Calculated properties

[DFT (PBEsol)] BeSeO (space group P213, #198): mean electronic relative permittivity = 10.91, long-wavelength refractive index (mean over directions) = 3.303, birefringence (extraordinary less ordinary index) = 0.000
[DFT (PBEsol)] Y5ScWO12 (space group P1, #1): mean electronic relative permittivity = 4.685, long-wavelength refractive index (mean over directions) = 2.164
[DFT (PBEsol)] SnSe2 (space group I-42d), on the lattice of GeSe2 (remark: doubtful): mean electronic relative permittivity = 10.11, long-wavelength refractive index (mean over directions) = 3.179; vs experiment: unstrained SnSe2 (P-3m1): electronic permittivity 10.7 (in the basal plane, infrared reflectivity), refractive index 3.26 (in the basal plane)
[r2SCAN+D3(BJ)-ATM] Al3GaO4 (space group C2, #5): mean electronic relative permittivity = 4.139, long-wavelength refractive index (mean over directions) = 2.034
[DFT (PBEsol)] SnSiO4 (space group I-4m2, #119): mean electronic relative permittivity = 3.766, long-wavelength refractive index (mean over directions) = 1.941, birefringence (extraordinary less ordinary index) = 0.026
[DFT (PBEsol)] SrI2 (strontium diiodide) (space group P-62m, #189): mean electronic relative permittivity = 4.813, long-wavelength refractive index (mean over directions) = 2.194, birefringence (extraordinary less ordinary index) = -0.026; vs experiment: SrI2 (Pbca): refractive index 2.05 (at 435 nm, Eu-doped scintillator, at emission maximum)
[DFT (PBEsol)] Ba2HgS2Br2 (space group C2/m, #12): mean electronic relative permittivity = 3.880, long-wavelength refractive index (mean over directions) = 1.970
[DFT (r2SCAN)] LaNbSe4 (space group P2/c, #13) (remark: doubtful): mean electronic relative permittivity = 11.23, long-wavelength refractive index (mean over directions) = 3.351